Calculated properties

Compound & Space group & Method & Remark & Total magnetic moment [μB/formula unit] \\
\hline
Ti5Al2C3 & R-3m & r²SCAN & - & 0.00 \\
VCrN$_2$ & P4/mmm & r²SCAN & - & 3.39 \\
Hf$_{24}$GeSi$_7$O$_{64}$ & P-42m & r²SCAN & - & 0.00 \\
2H-VS$_2$ & - & r2SCAN+D3(BJ)+SOC & other calculations of this phase find no net moment & 0.96 \\
L12 YIn$_3$ & - & PBEsol & - & 0.00 \\
Hf$_3$Co$_8$Au & R3m & PBEsol & another spin order may be lower & 5.58 \\
TiNbO$_4$ & P-4m2 & r2SCAN+rVV10 & another spin order may be lower & 1.00 \\
MnB$_2$SiO$_6$ & R-3 & HSE06 & other calculations of this phase find no net moment & 5.0 \\
Zr$_2$S & P4/nmm & r2SCAN+rVV10 & the magnetic order is undecided & 0.00 \\
SnTaVS6 & P-31m & rev-vdW-DF2 & not the ground state & 0.58 \\
CoPd & P-6m2 & PBE & - & 2.15 \\
Cr2IrSe5 & C2/m & r2SCAN+rVV10 & - & 5.46 \\